Simulation summary

Within r2SCAN, rock-salt ScN in Fm-3m is found to have a Wulff-averaged surface energy of 1.36 J/m^2, a relative area of the most exposed facet family in the Wulff construction of 100 %, an equilibrium morphology flatness of 1, a degree of elongation of the equilibrium particle shape of 1, a degree of sphericity of the equilibrium crystal habit of 0.81 and an energy of formation of a 5 nm nanocrystal of -2.035 eV per atom.
CaThSc<sub>2</sub>Si<sub>2</sub> in P4/nmm was studied in r2SCAN, where its Wulff-averaged surface energy equals 0.89 J/m^2, its relative area of the most exposed facet family in the Wulff construction equals 46 %, its equilibrium morphology flatness equals 1.99, its degree of elongation of the equilibrium particle shape equals 1, its degree of sphericity of the equilibrium crystal habit equals 0.85 and its energy of formation of a 5 nm nanocrystal equals -0.425 eV per atom.